Task: estimate the DFT-r2SCAN result for Ca3ScRhO6 (space group R-3c) (T/K = 300).
Answer: cubic anharmonicity of the forces at classical thermal amplitudes as a percentage of the harmonic term 14, Γ_4ph as a percentage of Γ_total for heat-carrying phonons 11 and off-diagonal contribution to lattice thermal conductivity in percent 15

Q: What does PET-MAD-S 1.6 (machine-learned potential) give for TaVS5 (space group P-1) (remark: without LO-TO splitting)?
A: The maximum zone-center phonon frequency (no LO-TO splitting) is 462 cm⁻¹.

Task: estimate the DFT-r2SCAN result for Er11In6Si4 (space group I4/mmm) (remark: 4f levels left out).
Answer: calculated VBM–CBM gap 0.00 eV

Q: What does DFT-PBEsol give for InGaAlAs3 (space group Pmm2) (remark: without LO-TO splitting)?
A: The maximum zone-center phonon frequency (no LO-TO splitting) is 359 cm⁻¹.

Task: estimate the DFT-r2SCAN result for Mg2ZnO3 (space group P-3m1).
Answer: F_vib(50 K) 66 meV atom⁻¹, F_vib(100 K) 66 meV atom⁻¹, F_vib(200 K) 59 meV atom⁻¹, F_vib(298 K) 46 meV atom⁻¹, F_vib(600 K) -32 meV atom⁻¹ and F_vib(1000 K) -191 meV atom⁻¹

Q: What does r2SCAN+rVV10 give for cubic hafnium dodecaboride (110) on an orthorhombic rubidium trisulfide (100) substrate (remark: this method failed a lab check: work of separation)?
A: The interfacial work of separation is 1.72 J/m^2.

Q: What does r2SCAN+rVV10 with HSE06 band edges give for the Al vacancy (V_Al) in Cu2InAlTe4 (space group I-4)?
A: The transition level ε(0/-) measured from the VBM is 0.10 eV, the transition level ε(0/-) measured down from the CBM is 1.45 eV, the transition level ε(-/2-) measured from the VBM is 0.42 eV, the transition level ε(-/2-) measured down from the CBM is 1.12 eV, the transition level ε(2-/3-) measured from the VBM is 0.78 eV and the transition level ε(2-/3-) measured down from the CBM is 0.77 eV.

Q: What does DFT-r2SCAN give for CsWAsO6 (space group Ima2)?
A: The me* along b is 1.1 mₑ, the me*[100] is 1.3 mₑ and the electron effective mass along c is 2.4 mₑ.

Q: What does DFT-r2SCAN give for CsSrBr3 (space group Pnma)?
A: The enthalpy of formation is -2.29 eV atom⁻¹.

Task: estimate the DFT-r2SCAN result for Cr substituting for Co in MnCo2Ge (space group Fm-3m) (1 in 16) (remark: doubtful).
Answer: mean density of states in a window of roughly ±0.4 eV centred on EF 0.298 states/eV per atom, DOS spin polarization near EF 69.98 %, net μ_spin per cell 37.05 Bohr magnetons and largest atomic spin magnetic moment 3.283 Bohr magnetons

Task: estimate the r2SCAN with spin–orbit coupling result for FeNiRh (space group I4mm).
Answer: spin magnetization 1.55 T

Task: estimate the DFT-HSE06 result for PbZn3Te4 (space group R3m).
Answer: enthalpy of formation -0.50 eV atom⁻¹

Q: What does r2SCAN shifted to the HSE06 gap give for Cd2OSe (space group I-42d)?
A: The RI at 589 nm (polarization ⊥ c) is 2.57 and the refractive index for 589 nm light polarised parallel to the c-axis is 2.39.

Task: estimate the DFT-r2SCAN result for the (102) surface of AgBSe2 (space group I-42d) (ending in Se over Ag2B2Se2).
Answer: E_surf 0.25 J/m^2

Task: estimate the optB88-vdW result for CoSi (space group Pnma) (biaxially strained by -1.2% in the (001) plane).
Answer: mean density of states in a window of roughly ±0.2 eV centred on EF 0.567 states/eV per atom, elastic strain energy 3.183 meV atom⁻¹ and mean biaxial stress (tension positive) -3.960 GPa

Task: estimate the r2SCAN+rVV10 result for C9H15CoNO7P2 (space group Cc).
Answer: energy above hull (E_hull) 136 meV atom⁻¹, E_coh per atom 4.71 eV atom⁻¹ and density 1.97 g/cm³